Ba₆ZnCo₅Si₆O₂₄ (P1, no. 1)
functional: r2SCAN+U
hole effective mass along a direction 17° from [111̄]: 37 m_e

Hg₂SiO₄ (Fddd, no. 70)
functional: r2SCAN+rVV10
effective mass of holes in the a direction: 1.1 m_e
hole effective mass along the c axis: 2.2 m_e
effective mass of holes in the b direction: 6.0 m_e

K3Y(AsO4)2 (P-3m1)
functional: DFT-r2SCAN
basal-plane hole effective mass: 15 m_e
hole effective mass along the c axis: 7.0 m_e

Rb₄AgCl₆ (P4/mnc, no. 128)
functional: r2SCAN+rVV10
basal-plane hole effective mass: 29 m_e
hole effective mass along the c axis: 1.4 m_e

Cu2MgIn2S5 (Cm)
functional: DFT-r2SCAN
effective mass of holes in the b direction: 0.32 m_e
hole effective mass along the c axis: 2.2 m_e

YVO₄ (P4/nbm, no. 125)
functional: DFT-r2SCAN
basal-plane hole effective mass: 2.8 m_e
hole effective mass along the c axis: 16 m_e

Sr2SiO4 (P21/m)
functional: DFT-r2SCAN
effective mass of holes in the b direction: 1.9 m_e
effective mass of holes at 2° to the a-axis: 2.8 m_e
mh* (2° from c*): 9.9 m_e

ZnIn₂TeS₃ (P2/m, no. 10)
functional: r2SCAN+rVV10
effective mass of holes in the b direction: 0.18 m_e
effective mass of holes in the a direction: 1.4 m_e

PaHfSe₄ (C2/m, no. 12)
functional: r2SCAN+rVV10
hole effective mass along the c axis: 16 m_e
effective mass of holes in the b direction: 26 m_e

Rb₃Tl₃PbCl₈ (R3̄m, no. 166)
functional: r2SCAN+rVV10
basal-plane hole effective mass: 12 m_e
hole effective mass along the c axis: 8.3 m_e

BaSrCu₂Se₂F₂ (P4mm, no. 99)
functional: DFT-r2SCAN
basal-plane hole effective mass: 0.70 m_e

FrCu3O2 (P-3m1)
functional: DFT-r2SCAN
basal-plane hole effective mass: 0.81 m_e
hole effective mass along the c axis: 17 m_e

KGaCl₃ (P2₁/c, no. 14)
functional: r2SCAN+rVV10
effective mass of holes at 9° to the a-axis: 7.7 m_e
mh* (9° from c*): 11 m_e
effective mass of holes in the b direction: 16 m_e

CaNi₂O₄ (P2/c, no. 13)
functional: r2SCAN+U
effective mass of holes in the a direction: 2.5 m_e
effective mass of holes along c*: 9.9 m_e
effective mass of holes in the b direction: 15 m_e

AgTcO₄Br (C2/m, no. 12)
functional: DFT-r2SCAN
mh* (14° from c*): 1.2 m_e
effective mass of holes in the b direction: 2.6 m_e
effective mass of holes at 14° to the a-axis: 10 m_e

C₄H₃N₃O₄ (P2₁/c, no. 14)
functional: r2SCAN+rVV10
effective mass of holes in the b direction: 2.6 m_e
effective hole mass along a direction tilted 3° from the normal to the b–c plane: 3.2 m_e
hole effective mass mh* at 3° from [001]: 12 m_e